First-principles data

| formula | symmetry | theory | result |
|---|---|---|---|
| CsRbTe | F-43m | r2SCAN+D3(BJ)-ATM | volume of the unit cell 661.7 Å³; number of formula units Z 4 |
| TaAsTe | Immm | DFT-PBEsol | cell volume (Z = 4) 245.7 Å³; volume per atom 20.47 Å³ |
| Os$_2$AlSi (osmium aluminum silicide) | P2$_1$ | DFT (r2SCAN) | cell volume (8 atoms) 108.7 Å³ |
| 8H-SiC | P63mc | PET-OMat-S (machine-learned potential) | unit cell volume (16 atoms) 167.7 Å³; volume per atom 10.48 Å³ |
| intermetallic HfNi$_3$ | Pm$\bar{3}$m | SCAN | unit cell volume 49.21 Å³; number of atoms in the cell 4 |
| Al$_2$PBi | I$\bar{4}$2d | hybrid DFT (HSE06) | cell volume (16 atoms) 407.4 Å³ |
| intermetallic Ni$_4$AgCuSn$_2$ | P4/mmm | PET-OMat-S (machine-learned potential) | volume of the conventional unit cell 112.1 Å³; number of atoms in the cell 8; volume per atom 14.02 Å³ |
| indium mononitride (InN) | P$\bar{6}$m2 | DFT (LDA) | cell volume 25.43 Å³; number of atoms in the cell 2; volume per atom 12.71 Å³ |
| silicon tetrahydride (SiH$_4$) | I$\bar{4}$3m | SevenNet-0+D3(BJ) (machine-learned potential) | cell volume V 111.4 Å³; number of formula units Z 2 |
| Ti$_5$GeSi$_2$ | I4/mcm | DFT-PBEsol | volume of the unit cell 484.8 Å³; number of formula units Z 4 |
| Hf$_2$Fe$_2$IrRhAlIn | I2$_1$2$_1$2$_1$ | HSE12 | cell volume 484.3 Å³; number of formula units Z 4 |
| K2NiF4-type Ba$_2$ZrS$_4$ | - | hybrid DFT (HSE06) | volume of the unit cell (14 atoms) 389.3 Å³ |